Ba6Sc2Al4O15 in P2/c; DFT-r2SCAN; cell volume 807.8 Å³; number of formula units Z 2
trigonal ordered SnS1.25Se0.75 in P3m1; PBE+D3(BJ); unit-cell volume 269.0 Å³; number of atoms in the cell 12
CaCl2-type SnO2 in Pnnm; DFT-HSE06; volume of the unit cell (6 atoms) 72.31 Å³; volume per atom 12.05 Å³
hexagonal chromium disilicide in P6_422; PET-OMAD-S (machine-learned potential); unit-cell volume 104.4 Å³; number of atoms in the cell 9; volume per atom 11.60 Å³
orthorhombic TaSi in Immm; DFT-r2SCAN; cell volume 131.0 Å³; number of formula units Z 4
orthorhombic Pm2NpN4 in Pbam; DFT-r2SCAN; volume of the conventional unit cell (14 atoms) 210.3 Å³
rhombohedral Ca2STe in R-3m; DFT (LDA); unit cell volume (hexagonal axes) 305.6 Å³; number of formula units Z 3
monoclinic AgSe in C2/m; DFT (LDA) (remark: doubtful: it relaxed to a cell whose proportions differ from the given one's by over 8%); unit cell volume 153.3 Å³; number of atoms in the cell 8
cubic boron arsenide in F-43m; DFT-HSE06; volume of the conventional unit cell (8 atoms) 108.6 Å³; volume per atom 13.58 Å³
tungsten; revTPSS; unit cell volume (2 atoms) 31.30 Å³
cubic cadmium oxide in Fm-3m; r²SCAN+D3(BJ); conventional cell volume 103.1 Å³; number of formula units Z 4; volume per atom 12.89 Å³
monoclinic AgInTeSe in Cc; r²SCAN+rVV10; unit cell volume 486.2 Å³; number of formula units Z 4; volume per atom 30.39 Å³